Calculated properties

Crystal, Symmetry, Case, Theory, Remark, Result
BaAg2SiSe2S2, C2, -, r2SCAN+rVV10, -, m*_DOS (electrons) 0.26 m_0; effective conduction band density of states (300 K) 3.4e+18 cm^-3; energy difference between the first and second conduction bands 1.34 eV; hole mass 0.43 m_0; valence band DOS mass 0.43 m_0; N_V (300 K) 7.2e+18 cm^-3
Ca3InAl, Cmcm, -, DFT-r2SCAN, -, heat of formation -0.32 eV per atom
WRu6Al5, Cmmm, "(010) surface, 6.3 Å film", DFT-HSE06, -, average DOS within approximately ±0.2 eV of the Fermi level 0.372 states/eV per atom
Zn3SeTe2, C222, ε_biax = -0.75% in the (001) plane, GLLB-SC, -, "computed direct gap E_g,dir 0.874 eV"
CdZnSeS, P3m1, -, DFT-r2SCAN, -, m*_DOS (electrons) 0.15 m_0; effective conduction band density of states (300 K) 1.4e+18 cm^-3; energy difference between the first and second conduction bands 1.78 eV; hole mass 1.0 m_0; valence band DOS mass 1.8 m_0; N_V (300 K) 6.1e+19 cm^-3
amorphous 80.2In2O3–19.8WO3 (mol%), -, -, r2SCAN+rVV10, a learned potential made the glass; this method failed its lab check; its conductivities tend to be low, harmonic (Allen-Feldman) thermal conductivity at 600 K 0.855 W/m-K
Rb2CeSc2Se6, C2/m, -, r2SCAN+rVV10, -, C44 16.6 GPa; C55 15.8 GPa; C66 24.6 GPa; C15 -6.4 GPa; C25 7.9 GPa; C35 0.4 GPa
LaYInGa, F-43m, -, DFT-r2SCAN, -, 450 nm reflectance 62 %; 550 nm reflectance 63 %; 633 nm reflectance 63 %; 650 nm reflectance 63 %
Ni2HfGeO6, R3, -, r2SCAN+U, -, Ge 4p orbital occupancy per atom 0.9; centroid of the occupied Ge 4p PDOS (E_VBM = 0) -5.16 eV; O 2p orbital occupancy per atom 5.1; centroid of the occupied O 2p PDOS (E_VBM = 0) -3.08 eV
Sc2CuAg, P4/mmm, -, DFT-r2SCAN, -, Fermi-level DOS projected onto Sc 3d orbitals (per eV per Sc atom) 0.84; Fermi-level DOS projected onto Cu 3d orbitals (per eV per Cu atom) 0.11; Fermi-level DOS projected onto Ag 4d orbitals (per eV per Ag atom) 0.058
Pt2PdSi4, R-3m, "Ir substituting for Pt, 1 in 8", DFT-HSE06, -, average DOS within approximately ±0.4 eV of the Fermi level 0.263 states/eV per atom
Cu7Ag, P4/mmm, -, DFT-r2SCAN, -, mean phonon frequency ⟨ω⟩ for Cu atoms 162 cm-1; mean phonon frequency ⟨ω⟩ for Ag atoms 143 cm-1
Bi6O8S, R-3, "neutral point defect v_O, Wyckoff site 18f, x = 0.05, y = 0.64, z = 0.8, O-rich chemical potential", DFT-r2SCAN, -, energy of formation with atoms fixed at their unrelaxed positions 3.62 eV; Δμ_tot 0.0 μB
NbVAs2, Pnma, -, DFT-r2SCAN, -, average spin moment per V atom including induced moments 1.35 μB
Bi2O5, C2/c, -, DFT-r2SCAN, -, bulk modulus B_0 104 GPa
LuLaN2, R-3m, -, DFT-r2SCAN, -, heat of formation -1.71 eV per atom
Ba3HfF10, Cmcm, -, DFT-r2SCAN, -, m_e* 6.80 m_0
PtSnSe, Pca2_1, -, DFT-r2SCAN, -, C11 219 GPa; C12 66.8 GPa; C13 64.4 GPa; C22 222 GPa; C23 61.9 GPa; C33 222 GPa
Fr2Cu3SnF12, R-3m, -, DFT-r2SCAN, -, Cu-projected spin moment magnitude from a calculation with spin-orbit coupling 0.75 μB; total spin moment (SOC included) 1.00 μB per formula unit
beta-lithium vanadyl phosphate, -, -, r2SCAN+U, -, bulk modulus B_0 110 GPa
BaPt6Al12, R-3m, -, DFT-r2SCAN, -, interband contribution to ε_2 at 3 eV 18; interband contribution to ε_2 at 5 eV 7.1
Sr2Ag4Zn3Sn, P-4m2, -, DFT-r2SCAN, -, cell volume per atom 22.5 Å^3/atom
ZnMoN2, P6_3mc, -, DFT-r2SCAN, -, cell volume per atom 10.5 Å^3/atom
BaAg2PbSi, I4mm, -, DFT-HSE06, -, computed E_g 0.00 eV
FeGe(OH)6, P1, -, MS2, -, net magnetic moment μ 0.00 μ_B/atom
La2B5, P2_1/c, -, DFT-r2SCAN, -, μ_0M 0.027 T; spin polarization of the density of states at the Fermi level 16 %
rhombohedral lead metaniobate, R3m, -, DFT-r2SCAN, -, in-plane (ab) hole effective mass 13 m_0; m_h* along c 0.97 m_0
MnGa2, P-1, (100) slab, DFT-r2SCAN, -, vacuum work function 4.48 eV
Ba3In2O6, I4/mmm, "Ba vacancy, site 4e at 0 0 0.18", r2SCAN with HSE06 band edges, further charges may be stable, emission bandwidth at 300 K for electron capture by a center of charge -1 0.52 eV
La2NiIrO6, P-1, 193Ir Mössbauer spectrum, DFT-r2SCAN, -, iridium isomer shift referenced to metallic iridium -1.03 mm/s
KYSiS4, P2_1, -, DFT-r2SCAN, -, spontaneous polarization 10.1 μC cm⁻²; upper bound on the polarization switching barrier 8.8 meV atom⁻¹; upper bound on the polar well depth 8.8 meV atom⁻¹; intrinsic coercive field E_c (upper bound) 8.7 MV/cm; total-energy difference E(nonpolar reference) − E(polar) 8.8 meV atom⁻¹
Ca3AuGa3Sn2, P-62m, -, DFT-r2SCAN, -, EFG V_zz (Ca) -0.97 ×10²¹ V/m²; (V_xx − V_yy)/V_zz at the Ca site 0.18; absolute value of the nuclear quadrupole coupling constant of calcium 0.958 MHz; highest nuclear quadrupole resonance frequency of calcium 0.205 MHz; EFG V_zz (Ga) -3.82 ×10²¹ V/m²; (V_xx − V_yy)/V_zz at the Ga site 0.18